Task: estimate the HSE result for electron transport in RbPrS2 (No. 166).
Answer: Seebeck coefficient at 600 K and a carrier concentration of 1e+18 cm⁻³ -623 μV K⁻¹, Seebeck coefficient at 600 K and a carrier concentration of 1e+19 cm⁻³ -425 μV K⁻¹, Seebeck coefficient at 600 K and a carrier concentration of 1e+20 cm⁻³ -233 μV K⁻¹ and Seebeck coefficient at 600 K and a carrier concentration of 1e+21 cm⁻³ -81 μV K⁻¹

Q: What does r²SCAN give for MoAlSb (No. 107)?
A: The total solar absorptance of an opaque surface is 51 %, the VLT (10 nm film) is 15 %, the width of the hyperbolic frequency range is 0.00 eV and the average interband dielectric loss factor ε″ over the 800–2500 nm band is 5.8.